Calculated properties

- SbO(AsO4) (P212121), Si on Sb's site: HSE06 hybrid DFT transition level ε(+1/0) measured from the VBM 1.18 eV, transition level ε(+1/0) measured down from the CBM 2.79 eV, transition level ε(0/−1) measured from the VBM 1.63 eV, transition level ε(0/−1) measured down from the CBM 2.34 eV
- In3Y2Si (Pmm2, #25): r2SCAN meta-GGA volume 24 Å³/atom
- UNi5 (F-43m), +1.5% biaxial strain in the (111) plane: PET-OMat-S (machine-learned potential) minimum optical phonon frequency ω_min at the Γ point (imaginary modes negative) 66.36 cm-1
- FeSeO4 (Pmn2_1, #31): r²SCAN+U mean local plus induced spin moment per Fe atom 4 μB